Simulation summary

YbFe4Ge2 [P42/mnm] was studied in r2SCAN, where its unscreened plasma energy of free electrons equals 3.55 eV, its least unscreened plasma energy over polarisations equals 3.24 eV, its plasmonic quality −ε1/ε2 at 633 nm equals 0.19, its sunlight absorbed by an opaque piece equals 41 %, its daylight through a 10 nm film equals 32 % and its mean interband ε2 from 800 to 2500 nm equals 40.